DFT results

r²SCAN+rVV10 run on K6YbI8 (#225) finished: Yb–I nearest-neighbor distance = 3.15 angstrom, K–I nearest-neighbor distance = 3.48 angstrom
r²SCAN+rVV10 run on K4NdDy3Te8 (#166), neutral Te vacancy (V_Te), 18h position, fractional coordinates 0.16, 0.84, 0.1, under tellurium-rich conditions finished: formation energy before relaxation = 4.51 eV
r²SCAN+rVV10 run on LiTlAg2Br6 (#146) finished: energy above hull (E_hull) = 24 meV atom⁻¹, cohesive energy = 2.65 eV per atom, density = 5.62 g/cc, heat of formation with spin-orbit effects included = -0.721 eV per atom
r²SCAN+rVV10 run on molybdenum trioxide (#63) finished: hydrostatic pressure coefficient of the energy gap = -3.9 meV/GPa, calculated hydrostatic deformation potential of the gap (dE_g/dlnV) = 0.15 eV, calculated aV (lowest direct gap) = -0.04 eV, bulk modulus (K) = 37.3 GPa
BLYP run on InSiP (#160) finished: directional harmonic mean hole mass ⟨1/mh*⟩⁻¹ = 0.126 mₑ
r2SCAN run on LiSbSeS (#9) finished: S NQCC (absolute value) = 23.4 MHz, highest S NQR frequency = 11.7 MHz
r²SCAN+rVV10 run on K2MgZr2Se6 (#12), at T = 300 K finished: median heat-carrier speed in the most thermally conductive direction = 1.8 km/s, median lifetime of heat-carrying phonons along the direction of highest thermal conductivity = 6.4 ps
r²SCAN+rVV10 run on Cs2NaCmI6 (#225) finished: Cs 5p orbital occupancy per atom = 6.0, barycentre of the filled part of the Cs 5p band referenced to the valence band edge Ev = -7.50 eV, Cm 6d PDOS per atom integrated over occupied states = 1.9, Cm 5f PDOS per atom integrated over occupied states = 7.2, centre of the filled Cm 5f band with respect to the valence band maximum = -2.41 eV, I 5p orbital occupancy per atom = 5.5
HSE06 run on Ba10TiRu4O20 (#42) finished: calculated Eg (one spin channel) = 1.22 eV
r²SCAN+U and HSE06 run on NiS3O9 (#9) (remark: signs depend on the cell's orientation) finished: piezoelectric matrix element d31 (strain-charge form) = 3.7 pC/N, piezoelectric matrix element d32 (strain-charge form) = -5.6 pC/N, piezoelectric matrix element d33 (strain-charge form) = 0.6 pC/N, piezoelectric matrix element d35 (strain-charge form) = -5.1 pC/N
r²SCAN+rVV10 shifted to the HSE06 gap run on Ag2Cu(SeO3)2 (#12) finished: lowest photon energy with direct absorption coefficient α_dir ≥ 1 μm⁻¹ = 2.83 eV, calculated absorption onset relative to the band gap = 0.01 eV, lowest photon energy with direct absorption coefficient α_dir ≥ 10 μm⁻¹ = 3.26 eV, α_direct at λ = 589 nm = 0.00 per μm, ideal solar cell efficiency for a 0.5 μm thick absorber with direct absorption only = 5.7 %
r2SCAN run on MgAl2O4 (R3m) finished: effective mass of electrons = 0.59 mₑ